Computed values

We ran PET-OMat-S (machine-learned potential) on UNi4In (F-43m) and found that its unit cell volume (24 atoms) is 344.7 Å³. When NiPd5Si3 (I-4m2) is calculated with HISS, the unit cell volume (Z = 2) is 262.7 Å³ and the volume per atom is 14.60 Å³.